Calculated properties

## Sn2STe3 [Cm]
rVV10 results
min. optical phonon freq. at Γ (imag. as negative): 30.67 cm⁻¹

## V₅Al [No. 65], lattice parameters set to Nb₅Al values
DFT (PBEsol) results
min. optical phonon freq. at Γ (imag. as negative): -39.05 cm⁻¹

## BaLaCu₂Sn₂ [No. 164]
DFT (PBEsol) results
min. optical phonon freq. at Γ (imag. as negative): 46.30 cm⁻¹

## Ca₂Rh₃In [No. 166]
r2SCAN meta-GGA results
min. optical phonon freq. at Γ (imag. as negative): 68.99 cm⁻¹

## PtTe2 [P-3m1], -2.4% biaxial strain in the (0001) plane, other dimensions held
HSE06 hybrid DFT results
min. optical phonon freq. at Γ (imag. as negative): 120.8 cm⁻¹

## Y2AsN [P4/mmm], at 2.5 GPa
DFT (PBEsol) results
min. optical phonon freq. at Γ (imag. as negative): -165.3 cm⁻¹

## Hf₃ZrO [No. 221]
HSE06 hybrid DFT results
min. optical phonon freq. at Γ (imag. as negative): 104.6 cm⁻¹

## ordered Ga₀.₂₅Al₀.₇₅As₀.₇₅Sb₀.₂₅ [No. 156], -1.2% isotropic strain within the (0001) plane
GFN1-xTB (tight binding) results
min. optical phonon freq. at Γ (imag. as negative): -29.58 cm⁻¹

## YLuO₃ [No. 62], +4.5% isotropic strain within the (001) plane
r2SCAN meta-GGA results
min. optical phonon freq. at Γ (imag. as negative): 66.46 cm⁻¹
relative permittivity εr (electronic contribution, averaged over directions): 4.123
orientationally averaged refractive index in the long-wavelength limit: 2.031

## ordered Mg₀.₅Cd₀.₅Te₀.₅S₀.₅ [No. 6], shear strain of +3.6% between the [001] and [010] directions
r2SCAN meta-GGA results
min. optical phonon freq. at Γ (imag. as negative): 26.10 cm⁻¹

## Mg2Nb2Ti [I4/mmm], on the lattice of Mg2Hf2Ti
HSE06 hybrid DFT results
min. optical phonon freq. at Γ (imag. as negative): 79.23 cm⁻¹

## MgAl2Ge2 [P-3m1]
HSE06 hybrid DFT results
min. optical phonon freq. at Γ (imag. as negative): 90.14 cm⁻¹

## TiWNiAl [F-43m]
HSE06 hybrid DFT results
min. optical phonon freq. at Γ (imag. as negative): 178.3 cm⁻¹

## Rb₂Ag₂HfS₄ [No. 21]
PET-OMat-S (machine-learned potential) results
min. optical phonon freq. at Γ (imag. as negative): 20.95 cm⁻¹

## AlB2-type magnesium diboride [No. 191], -1.5% strain applied along the [112̄0] axis
PET-OMAD-S (machine-learned potential) results
min. optical phonon freq. at Γ (imag. as negative): 325.6 cm⁻¹

## ordered Mg₀.₂₅Zn₀.₇₅Se₀.₅Te₀.₅ [No. 156]
HSE06 hybrid DFT results
min. optical phonon freq. at Γ (imag. as negative): 32.11 cm⁻¹

## Co2N [Pnnm], +1.8% shear strain between [010] and [100]
DFT (PBEsol) results
min. optical phonon freq. at Γ (imag. as negative): 110.1 cm⁻¹

## isoferroplatinum (FePt₃), +1.6% isotropic strain within the (001) plane
MEAM (force field) results
remark: not the ground state
min. optical phonon freq. at Γ (imag. as negative): 113.8 cm⁻¹

## BaNiZnAl₂ [No. 107]
r2SCAN meta-GGA results
min. optical phonon freq. at Γ (imag. as negative): 97.28 cm⁻¹

## TiWIr6 [P4/mmm]
DFT (PBEsol) results
min. optical phonon freq. at Γ (imag. as negative): 121.3 cm⁻¹
ρab (phonon-limited, 300 K): 8.978 μΩ·cm
phonon contribution to the c-axis resistivity at 300 K: 9.197 μΩ·cm
electron-phonon coupling constant λ: 0.226
electron MFP at 300 K: 15.74 nm

## ordered In₀.₅Sc₀.₅N [No. 164]
rev-vdW-DF2 results
min. optical phonon freq. at Γ (imag. as negative): 110.4 cm⁻¹

## ordered In₀.₅Al₀.₅P₀.₅Sb₀.₅ [No. 17]
DFT (PBEsol) results
min. optical phonon freq. at Γ (imag. as negative): 45.57 cm⁻¹

## MgB₂GeN₄ [No. 121], uniaxial [100] strain of +2.4%, laterally clamped
r2SCAN meta-GGA results
min. optical phonon freq. at Γ (imag. as negative): 316.7 cm⁻¹
relative permittivity εr (electronic contribution, averaged over directions): 5.058
orientationally averaged refractive index in the long-wavelength limit: 2.249

## ordered Sn₀.₂₅Si₀.₇₅ [No. 59], -2.25% biaxial (010) strain at constant perpendicular cell length
r2SCAN meta-GGA results
min. optical phonon freq. at Γ (imag. as negative): 72.94 cm⁻¹

## BeHgSi₂P₄ [No. 82]
DFT (PBEsol) results
min. optical phonon freq. at Γ (imag. as negative): 83.97 cm⁻¹
relative permittivity εr (electronic contribution, averaged over directions): 11.98
Tr(κL)/3 at 300 K: 15.34 W m-1 K-1
κL (⊥ c, 300 K): 16.03 W m-1 K-1
average lattice thermal conductivity of the isotopically pure crystal at 300 K: 15.53 W m-1 K-1
orientationally averaged refractive index in the long-wavelength limit: 3.462

## NbNiCo₄ [No. 216], lattice parameters set to NbRhCo₄ values
r2SCAN meta-GGA results
remark: doubtful
min. optical phonon freq. at Γ (imag. as negative): 96.59 cm⁻¹

## magnesium cyanamide (MgCN₂) [No. 194], under an applied pressure of 1.5 GPa
DFT (PBEsol) results
min. optical phonon freq. at Γ (imag. as negative): 14.70 cm⁻¹
Tr(κL)/3 at 300 K: 21.70 W m-1 K-1
κL (⊥ c, 300 K): 22.28 W m-1 K-1
c-axis phonon thermal conductivity κph at T = 300 K: 20.52 W m-1 K-1
average lattice thermal conductivity of the isotopically pure crystal at 300 K: 22.27 W m-1 K-1

## InGa₆As₅Sb₂ [No. 44], +1% isotropic strain within the (001) plane
DFT (PBEsol) results
min. optical phonon freq. at Γ (imag. as negative): 33.38 cm⁻¹

## Mn2FeCo4Ni5 [Pmm2]
MEAM (force field) results
min. optical phonon freq. at Γ (imag. as negative): 98.17 cm⁻¹

## HfIn₃N₄ [No. 221]
MACE-MPA-0 (machine-learned potential) results
min. optical phonon freq. at Γ (imag. as negative): 65.51 cm⁻¹

## Cd4ZnS4Se [R3m], +3.6% biaxial strain in the (0001) plane, other dimensions held
DFT (PBEsol) results
min. optical phonon freq. at Γ (imag. as negative): 31.39 cm⁻¹

## Sr₂Pd [No. 139]
HSE06 hybrid DFT results
min. optical phonon freq. at Γ (imag. as negative): 50.95 cm⁻¹